{"compound": "tetragonal Ge₃C", "space_group": "P4̄m2", "method": "revPBE", "θD from the mean sound velocity [K]": 417.3}
{"compound": "monoclinic ordered Hf₀.₂₅Zr₀.₂₅Ti₀.₅Si₀.₅Ge₀.₅", "space_group": "Pm", "system": "superlattice with a 1 + 1 repeat", "method": "PET-OMAD-S (machine-learned potential)", "θD from the mean sound velocity [K]": 435.5}
{"compound": "tetragonal AlPS₄", "space_group": "I4̄", "method": "GGA-PBEsol", "θD from the mean sound velocity [K]": 311.0}
{"compound": "trigonal CaMg₂P₂", "space_group": "P3̄m1", "method": "GGA-PBEsol", "θD from the mean sound velocity [K]": 510.3}
{"compound": "orthorhombic Ca₂Pd₂Ag", "space_group": "Immm", "method": "GGA-PBEsol", "θD from the mean sound velocity [K]": 246.4}
{"compound": "tetragonal TiHfCAs", "space_group": "P4/mmm", "method": "GGA-PBEsol", "θD from the mean sound velocity [K]": 465.2}
{"compound": "trigonal GaBP₂", "space_group": "P3m1", "method": "GGA-PBEsol", "θD from the mean sound velocity [K]": 610.1}
{"compound": "B2 LuAu", "method": "GGA-PBEsol", "θD from the mean sound velocity [K]": 204.3}